First-principles data

DFT (r2SCAN) run on BaMg2AgZn (space group I4mm) finished: imaginary part of the interband dielectric function at 3 eV = 3.5, imaginary part of the interband dielectric function at 5 eV = 2.8
DFT (r2SCAN) run on Co0.75Sc0.25Pt3 (space group Pm-3m), random substitutional alloy finished: enthalpy of mixing = 16.7 meV per atom, solid-solution interaction parameter W = 0.356 eV per shared site, total spin moment per atom = 0.57 Bohr magnetons per atom, mass density = 17.93 g/cc, (V − V_Vegard)/V_Vegard = 0.2 %
DFT (r2SCAN) run on MgHfPtZn (space group F-43m) finished: N(E_F) with SOC = 0.46 per eV per atom, cohesive energy per atom with spin-orbit coupling (SOC) = 4.27 eV atom⁻¹
r2SCAN+U run on La3CoGa2O9 (space group P-3m1) finished: E(VB) − E(VB−1) = 0.00 eV
DFT (r2SCAN) run on ZrV2N (space group P4/nmm) finished: mass density = 6.603 g/cc, mean distance to the closest neighbouring atom = 2.209 Å, a = 3.204 Å, cell length c = 10.15 Å, avg. 1NN shell distance (V site) = 2.569 Å
WC run on LiInTe2 (space group P3m1) finished: formation energy from the elements = -0.5 eV atom⁻¹
DFT (r2SCAN) run on VPd6Cd (space group P4/mmm) finished: mean atomic volume = 15 A^3/atom
DFT (r2SCAN) run on FeRh4CuAl2 (space group P4/mmm) finished: imaginary part of the interband dielectric function at 3 eV = 17, imaginary part of the interband dielectric function at 5 eV = 5.2
DFT (r2SCAN) run on CaScMg6 (space group P4/mmm) finished: average QTAIM atomic volume of Ca = 16.4 Å³, average QTAIM atomic volume of Sc = 19.4 Å³, average QTAIM atomic volume of Mg = 27.2 Å³
DFT (r2SCAN) run on TiW3 (space group Immm), (001) face finished: specific surface energy = 3.2 J/m2
r2SCAN+rVV10 run on Ta2MoSe4Te2 (space group P3m1), -3.6% uniaxial strain along [11-20] (remark: without LO-TO splitting) finished: highest-frequency Γ mode without LO–TO splitting = 290 cm^-1
DFT (r2SCAN) run on Sc2Pd5Ga (space group Pbam) finished: B_0 = 150 GPa
r2SCAN+rVV10 run on amorphous As10Ge6Te76Se8 (remark: a learned potential made the glass) finished: ρ = 5.46 g/cc
DFT (r2SCAN) run on Ca2Ag3Al2 (space group C2/m) finished: Ca 3d contribution to N(E_F) in states per eV per Ca atom = 0.42, Ag 4d contribution to N(E_F) in states per eV per Ag atom = 0.055, Al 3p contribution to N(E_F) in states per eV per Al atom = 0.73
r2SCAN+rVV10 with HSE06 band edges run on LaYO3 (110) on top of Ba3Nb2O8 (0001) finished: valence band offset E_v(LaYO3) − E_v(Ba3Nb2O8) = 1.76 eV, conduction band offset E_c(LaYO3) − E_c(Ba3Nb2O8) = 1.93 eV
DFT (r2SCAN) run on Co2Sb3 (space group R-3c) finished: B_0 = 111 GPa
hybrid DFT (HSE06) run on AgIrTe4 (space group P2/m) finished: computed energy gap = 0.0 eV
r2SCAN+SOC run on Li2PbGeBr6 (space group R3) finished: valence-band spin splitting Δ_v = 34 meV, valence-band spin-splitting strength α_v = 0.35 eV Å, conduction-electron spin splitting = 230 meV, spin-splitting coefficient α_CB = 0.98 eV Å
DFT (PBEsol) run on Ta3NbAs4 (space group C2) finished: G_H = 106.4 GPa, isotropic Young's modulus in the Voigt–Reuss–Hill (VRH) scheme = 268.5 GPa, ω_max(Γ) of the simulation cell = 296.8 cm^-1, ΔE_mix vs. I41md TaAs and I41md NbAs = -1.489 meV per atom, isotropic Poisson ratio (VRH) = 0.262, isotropic aggregate V_P = 5.381 km/s
r2SCAN+rVV10 run on C10H12CdCl2CuN4O7 (space group P-1) finished: first-neighbor distance r(Cd–O) = 2.26 Å, first-neighbor distance r(Cd–Cl) = 2.55 Å
DFT (r2SCAN) run on Mg2Ir3Sn2 (space group R-3m) finished: reflectance at a wavelength of 450 nm = 46 %, reflectance at a wavelength of 550 nm = 55 %, reflectance at a wavelength of 633 nm = 55 %, reflectance at a wavelength of 650 nm = 55 %
DFT (r2SCAN) run on Tm6YS8 (space group Fm-3m) (remark: 4f moments left out) finished: total magnetic moment per atom = 0.0 Bohr magnetons per atom
DFT (r2SCAN) run on Zr4Sn (space group Imma) finished: imaginary part of the interband dielectric function at 0.5 eV = 100, imaginary part of the interband dielectric function at 0.75 eV = 60, imaginary part of the interband dielectric function at 1 eV = 45, imaginary part of the interband dielectric function at 1.25 eV = 36, imaginary part of the interband dielectric function at 1.5 eV = 27, imaginary part of the interband dielectric function at 2 eV = 22
r2SCAN+D3(BJ)-ATM run on Cs2Rb2BeAsP (space group R3m), +1.5% biaxial strain parallel to (0001) finished: lowest Γ-point phonon frequency excluding acoustic modes (imaginary reported as negative) = 30.22 cm^-1, one-third of the trace of the high-frequency dielectric tensor = 4.354, direction-averaged n(0) = 2.087
DFT (r2SCAN) run on Re6IrB3 (space group P63mc) finished: formation energy from the elements = -0.2 eV atom⁻¹
hybrid DFT (HSE06) run on Te4S (space group C2) finished: computed E_g^dir = 0.98 eV
hybrid DFT (HSE06) run on Cu2GaIn3 (space group P-4m2) finished: formation energy from the elements = 0.0 eV atom⁻¹
HSE12s run on MnRu2Ga (space group R-3m), -1.5% biaxial strain parallel to (10-10) finished: density of electronic states g(E) within roughly 0.4 eV on either side of the Fermi level = 0.476 states/eV per atom, spin polarisation near the Fermi level = -3.21 %, maximum site-projected spin moment = 4.027 Bohr magnetons
DFT-LDA run on MoH3F3 (space group R3m) finished: CBM effective mass = 2.53 mₑ
DFT (r2SCAN) run on Nb6MoPd (space group I4/mmm), -1% biaxial strain parallel to (110) finished: density of electronic states g(E) within roughly 0.2 eV on either side of the Fermi level = 0.737 states/eV per atom, E(ε) − E(0) = 3.048 meV per atom, mean in-plane normal stress in the tension-positive convention = -2.657 GPa
r2SCAN+SOC run on Sr9H14O2 (space group P-3) finished: valence-band spin splitting Δ_v = 0.00 meV, valence-band spin-splitting strength α_v = 0.00 eV Å, conduction-electron spin splitting = 0.00 meV, spin-splitting coefficient α_CB = 0.00 eV Å
r2SCAN+rVV10 run on a-Sb59Te41 (remark: a learned potential made the glass) finished: ρ = 5.991 g/cc, E-modulus = 23.802 GPa, average coordination number = 2.767, mean bond distance = 2.898 Å, formation energy per atom (E_form) = 0.047 eV atom⁻¹